Computed values

formula & symmetry & functional & result \\
\hline
TiAu & #123 & r2SCAN & ε″ (interband, 0.5 eV) 28; ε″ (interband, 0.75 eV) 27; ε″ (interband, 1 eV) 26; ε″ (interband, 1.25 eV) 19; ε″ (interband, 1.5 eV) 16; ε″ (interband, 2 eV) 14 \\
cubic LiZn (111) covered by trigonal Ta$_{2}$C (0001) & - & r2SCAN+rVV10 & separation work 2.88 J/m^2; shortest distance across the interface 2.70 Å; ΔΦ (Ta$_{2}$C relative to LiZn) 2.10 eV \\